compound	symmetry	theory	remark	result
Si<sub>55</sub>C<sub>35</sub>H<sub>10</sub> glass (ρ = 2.130 g/cm³)	-	r2SCAN+rVV10	a learned potential made the glass	minimum thermal conductivity at 300 K (Cahill-Pohl model) 1.3 W/mK; high-temperature k<sub>min</sub> from the Cahill model 1.6 W/mK; speed of sound (longitudinal) 7.87 km s⁻¹; S-wave velocity 4.94 km s⁻¹
OsSbSe	P21/c	r2SCAN	-	centre of the most intense infrared absorption band 199 cm^-1; intensity of the strongest IR band 244 km/mol; total integrated IR intensity 1052 km/mol; highest polar LO phonon frequency 285 cm^-1